Calculated properties

- BaPdS2 [Cmcm], at 300 K: r²SCAN+rVV10 frequency below which heat is carried (50%) 55 cm-1, frequency below which heat is carried (90%) 150 cm-1
- Ba$_3$Zr$_2$VO$_9$ [C2/m], temp. 300 K: r²SCAN+U frequency below which heat is carried (50%) 79 cm-1, frequency below which heat is carried (90%) 257 cm-1
- Ni$_3$O$_4$ [Cmmm], temp. 600 K: r²SCAN+U frequency below which heat is carried (50%) 104 cm-1, frequency below which heat is carried (90%) 287 cm-1
- BaAgN [C2/m], temp. 300 K: r²SCAN+rVV10 frequency below which heat is carried (50%) 35 cm-1, frequency below which heat is carried (90%) 102 cm-1
- Rb$_2$LiAsO$_4$ [Cmc2$_1$], temp. 300 K: r²SCAN frequency below which heat is carried (50%) 43 cm-1, frequency below which heat is carried (90%) 147 cm-1
- K$_5$La$_4$Si$_4$O$_{16}$F [I-4], temp. 300 K: r²SCAN frequency below which heat is carried (50%) 52 cm-1, frequency below which heat is carried (90%) 158 cm-1
- Sr$_2$Sn$_3$O$_8$ [P6$_3$mc], temp. 600 K: r²SCAN frequency below which heat is carried (50%) 54 cm-1, frequency below which heat is carried (90%) 179 cm-1
- α-Bi(SeO$_3$)Cl, temp. 300 K: r²SCAN frequency below which heat is carried (50%) 28 cm-1, frequency below which heat is carried (90%) 109 cm-1